Computed values

tetragonal Ba2Pd4Ga3Si in No. 115; r2SCAN meta-GGA; mean Bader basin volume (Ba): 24.7 Å³; mean Bader basin volume (Pd): 22.6 Å³; mean Bader basin volume (Ga): 17.3 Å³; mean Bader basin volume (Si): 18.1 Å³
orthorhombic Ca2La in No. 63; r2SCAN meta-GGA; mean Bader basin volume (Ca): 27.4 Å³; mean Bader basin volume (La): 60.3 Å³
monoclinic Rb3HoSc2S6 in No. 12; r2SCAN+rVV10; mean Bader basin volume (Rb): 26.1 Å³; mean Bader basin volume (Ho): 15.1 Å³; mean Bader basin volume (Sc): 10.4 Å³; mean Bader basin volume (S): 30.7 Å³
Cu2Au13 in P-1; r2SCAN meta-GGA; mean Bader basin volume (Cu): 11.6 Å³; mean Bader basin volume (Au): 17.6 Å³
orthorhombic MgPd5Au2 in No. 55; r2SCAN meta-GGA; mean Bader basin volume (Mg): 5.4 Å³; mean Bader basin volume (Pd): 16.4 Å³; mean Bader basin volume (Au): 18.9 Å³
orthorhombic BaAg6Sn6 in No. 71; r2SCAN meta-GGA; mean Bader basin volume (Ba): 26.1 Å³; mean Bader basin volume (Ag): 20.2 Å³; mean Bader basin volume (Sn): 25.4 Å³
orthorhombic Rb2Hg2Bi in No. 71; r2SCAN+rVV10; mean Bader basin volume (Rb): 29.4 Å³; mean Bader basin volume (Hg): 36.5 Å³; mean Bader basin volume (Bi): 49.8 Å³
tetragonal ZrNbNi2Ge4 in No. 99; r2SCAN meta-GGA; mean Bader basin volume (Zr): 14.1 Å³; mean Bader basin volume (Nb): 14.5 Å³; mean Bader basin volume (Ni): 12.1 Å³; mean Bader basin volume (Ge): 17.8 Å³
tetragonal Ni2CuZn5 in No. 139; r2SCAN meta-GGA; mean Bader basin volume (Ni): 12.7 Å³; mean Bader basin volume (Cu): 12.3 Å³; mean Bader basin volume (Zn): 12.1 Å³
orthorhombic La3Rh4Ga2Si2 in No. 71; r2SCAN meta-GGA; mean Bader basin volume (La): 21.6 Å³; mean Bader basin volume (Rh): 21.9 Å³; mean Bader basin volume (Ga): 21.1 Å³; mean Bader basin volume (Si): 13.4 Å³
monoclinic WO3 in No. 14; r2SCAN meta-GGA; mean Bader basin volume (W): 9.0 Å³; mean Bader basin volume (O): 14.5 Å³
La3Ge5 in Fdd2; r2SCAN meta-GGA; mean Bader basin volume (La): 23.6 Å³; mean Bader basin volume (Ge): 26.0 Å³
tetragonal Sr5Au4Ge in No. 123; r2SCAN meta-GGA; mean Bader basin volume (Sr): 19.6 Å³; mean Bader basin volume (Au): 35.8 Å³; mean Bader basin volume (Ge): 36.9 Å³
monoclinic CoPt3Bi8 in No. 10; r2SCAN+rVV10; mean Bader basin volume (Co): 14.7 Å³; mean Bader basin volume (Pt): 24.0 Å³; mean Bader basin volume (Bi): 27.3 Å³
triclinic C14H8N2O8 in No. 2; r2SCAN+rVV10; mean Bader basin volume (C): 7.7 Å³; mean Bader basin volume (H): 4.6 Å³; mean Bader basin volume (O): 17.3 Å³; mean Bader basin volume (N): 11.3 Å³
NZP-type CsHf2(PO4)3; r2SCAN meta-GGA; mean Bader basin volume (Cs): 33.8 Å³; mean Bader basin volume (Hf): 10.0 Å³; mean Bader basin volume (P): 2.7 Å³; mean Bader basin volume (O): 16.5 Å³
orthorhombic InGa5 in No. 65; r2SCAN meta-GGA; mean Bader basin volume (In): 21.6 Å³; mean Bader basin volume (Ga): 18.9 Å³
rhombohedral Cd2ScSbO6 in No. 146; r2SCAN meta-GGA; mean Bader basin volume (Cd): 14.5 Å³; mean Bader basin volume (Sc): 8.3 Å³; mean Bader basin volume (Sb): 8.8 Å³; mean Bader basin volume (O): 12.6 Å³
pyrochlore Ca2Ta2O7; r2SCAN meta-GGA; mean Bader basin volume (Ca): 12.2 Å³; mean Bader basin volume (Ta): 8.8 Å³; mean Bader basin volume (O): 14.3 Å³
Ba2Pt4CuGe3 in P-4m2; r2SCAN meta-GGA; mean Bader basin volume (Ba): 23.4 Å³; mean Bader basin volume (Pt): 23.8 Å³; mean Bader basin volume (Cu): 13.9 Å³; mean Bader basin volume (Ge): 16.6 Å³